r²SCAN+rVV10 run on Ba₃SiO₅(001) on a WO₃(001) substrate finished: work of separation = 1.42 J m-2, shortest nearest-neighbor distance across the interface = 1.86 Å, interface dipole (ID) = -4.33 eV
r²SCAN+rVV10 run on β-W(100) on an YSe(100) substrate finished: work of separation = 2.28 J m-2, shortest nearest-neighbor distance across the interface = 2.59 Å, work function difference (W minus YSe) = 2.28 eV
r²SCAN+rVV10 run on F-43m InSb(110) on Fd-3m Ge(110) finished: work of separation = 1.16 J m-2, shortest nearest-neighbor distance across the interface = 2.59 Å, interface dipole (ID) = -0.438 eV
r²SCAN+rVV10 run on CdTe(110) on an AgInTe₂(110) substrate finished: work of separation = 0.74 J m-2, distance between the closest film and substrate atoms = 2.76 Å, interfacial dipole step Δ_dip = -0.09 eV
r²SCAN+rVV10 run on CoAl(110) on Ta-ended Ta₂N(101̄1) finished: work of separation = 4.12 J m-2, effective work of adhesion min(W_sep, 2γ_metal) = 4.12 J m-2, metal–substrate distance = 1.88 Å
r²SCAN+rVV10 run on PdSi(111) on an YOF(0001) substrate (remark: this method failed a lab check: work of separation) finished: work of separation = 0.435 J m-2
r²SCAN+rVV10 run on R-3m PdCoO2(01-12) on P213 CoSi(110) finished: work of separation = 2.28 J m-2, shortest nearest-neighbor distance across the interface = 1.73 Å, work function difference (PdCoO₂ minus CoSi) = -0.100 eV
r²SCAN+rVV10 run on Pb(001) on TiSi(110) (FeB structure) finished: work of separation = 1.20 J m-2, effective work of adhesion min(W_sep, 2γ_metal) = 0.93 J m-2, wetting angle = 0 deg, metal–substrate distance = 2.05 Å
r²SCAN+rVV10 run on RbAu(100) on a TiO₂(100) (P4₂/mnm) substrate finished: work of separation = 0.688 J m-2, shortest nearest-neighbor distance across the interface = 2.72 Å
r²SCAN+rVV10 run on AgYTe₂(100) on a MoSe₂(0001) substrate finished: work of separation = 0.190 J m-2, shortest nearest-neighbor distance across the interface = 3.61 Å, interface dipole (ID) = -0.109 eV
r²SCAN+rVV10 run on LuRh₂(110) on a Cs₂TeCl₆(110) substrate (remark: this method failed a lab check: work of separation) finished: work of separation = 2.39 J m-2
r²SCAN+rVV10 run on Mo(110) on B-ended HfB₂(0001) finished: work of separation = 5.72 J m-2, effective work of adhesion min(W_sep, 2γ_metal) = 5.72 J m-2, wetting angle = 46 deg, metal–substrate distance = 1.87 Å
r²SCAN+rVV10 run on Fm-3m NdSe(100) on P21/c Co2Al9(001) finished: work of separation = 1.72 J m-2, shortest nearest-neighbor distance across the interface = 2.57 Å, work function difference (NdSe minus Co₂Al₉) = -2.01 eV
r²SCAN+rVV10 run on PdTeI₂ homobilayer finished: work of separation = 0.307 J m-2, interfacial shear stiffness = 16.0 GPa/nm, gap between the layers' outermost nuclei = 1.389 Å
r²SCAN+rVV10 run on Ni(100) on a tetragonal HfO₂(100) substrate, coincidence cell 3 (remark: this method failed a lab check: work of separation) finished: work of separation = 1.71 J m-2
r²SCAN+rVV10 run on MgB₂(101̄1) on a Zn₂SnO₄(100) [spinel (110)] substrate (remark: this method failed a lab check: work of separation) finished: work of separation = 2.80 J m-2
r²SCAN+rVV10 run on Pnma SrZrO3(010) on Fm-3m MgO(100) finished: work of separation = 1.99 J m-2, shortest nearest-neighbor distance across the interface = 2.10 Å, interface dipole (ID) = 0.0601 eV
r²SCAN+rVV10 run on In₄Sn₃O₁₂(001) on a Sr₂NBr(0001) substrate finished: work of separation = 0.71 J m-2, shortest nearest-neighbor distance across the interface = 2.58 Å, interface dipole (ID) = -0.04 eV
r²SCAN+rVV10 run on Pnma SnS(100) on Cmm2 V2MoO8(010) finished: work of separation = 0.76 J m-2, shortest nearest-neighbor distance across the interface = 2.09 Å
r²SCAN+rVV10 run on rhombohedral LaAlO₃(101̄4) on a KPrO₂(101̄4) substrate finished: work of separation = 0.910 J m-2, shortest nearest-neighbor distance across the interface = 2.33 Å, interface dipole (ID) = 2.08 eV
r²SCAN+rVV10 run on hexagonal ZnS(101̄0) [4H polytype] on a KTaO₃(100) substrate finished: work of separation = 0.41 J m-2, shortest nearest-neighbor distance across the interface = 1.89 Å, interface dipole (ID) = 1.81 eV
r²SCAN+rVV10 run on Ti₃O(0001) on a rhombohedral InSe(0001) substrate (remark: this method failed a lab check: work of separation) finished: work of separation = 2.39 J m-2
r²SCAN+rVV10 run on MoP(101̄0) on a Ti₂InN(0001) substrate finished: work of separation = 4.85 J m-2, shortest nearest-neighbor distance across the interface = 2.30 Å, work function difference (MoP minus Ti₂InN) = 0.52 eV
r²SCAN+rVV10 run on AlInAs₂(100) [zincblende (110)] on a La₂O₂Se(011̄1) substrate finished: work of separation = 0.86 J m-2, shortest nearest-neighbor distance across the interface = 1.81 Å, interface dipole (ID) = 1.97 eV
r²SCAN+rVV10 run on K(110) on a TaON(100) substrate (remark: this method failed a lab check: work of separation) finished: work of separation = 1.13 J m-2
r²SCAN+rVV10 run on Pb(111) on anatase-structured TiO₂(101) (remark: this method failed a lab check: a work of adhesion's change between two substrates) finished: work of separation = 0.44 J m-2, effective work of adhesion min(W_sep, 2γ_metal) = 0.44 J m-2, wetting angle = 93 deg
r²SCAN+rVV10 run on Fm-3m NaCl(100) on Fm-3m LiBr(100) finished: work of separation = 0.484 J m-2, shortest nearest-neighbor distance across the interface = 2.64 Å, interface dipole (ID) = -1.30 eV
r²SCAN+rVV10 run on Fm-3m Ir(111) on R-3m Sb2Te3(0001) (remark: this method failed a lab check: work of separation) finished: work of separation = 1.75 J m-2
r²SCAN+rVV10 run on TiAl(101) on NbN(001) (remark: this method failed its lab check) finished: work of separation = 2.49 J m-2, effective work of adhesion min(W_sep, 2γ_metal) = 2.49 J m-2, wetting angle = 77 deg
r²SCAN+rVV10 run on Pt(111) on a La₂SiO₅(010) substrate, coincidence cell 2 (remark: this method failed a lab check: work of separation) finished: work of separation = 1.02 J m-2
r²SCAN+rVV10 run on CdO(100) on a BiO₂(111̄) substrate finished: work of separation = 0.693 J m-2, shortest nearest-neighbor distance across the interface = 2.26 Å, interface dipole (ID) = -0.254 eV
r²SCAN+rVV10 run on LaPd₃(100) on a BiCuS₂(001) substrate (remark: this method failed a lab check: work of separation) finished: work of separation = 1.75 J m-2